Calculated properties

[DFT-r2SCAN] ScAlSi in I41md: cell volume V = 220.6 Å³, number of formula units Z = 4
[DFT-PBEsol] PdPtSi2TiZr in I212121, No. 24: cell volume (24 atoms) = 419.9 Å³